DFT results

Crystal, Symmetry, Functional, Result
PbTiO3, "P2/c, no. 13", r2SCANh, unit cell volume (10 atoms) 169.3 Å³
Sr2AuZn3, Imm2, WC, volume of the unit cell 286.2 Å³; number of atoms in the cell 12
Ga4GeSb2Se, I-42m, r2SCAN meta-GGA, conventional cell volume (16 atoms) 421.3 Å³
bcc Rb, -, r2SCAN meta-GGA, volume of the conventional unit cell 189.8 Å³; number of atoms in the cell 2; volume per atom 94.91 Å³